Calculated properties

## Ti4ZnC2Bi (P-6m2)
r²SCAN results
mean Bader basin volume V_Bader of Ti: 10.2 Å³
mean Bader basin volume V_Bader of Zn: 22.7 Å³
mean Bader basin volume V_Bader of C: 14.1 Å³
mean Bader basin volume V_Bader of Bi: 26.9 Å³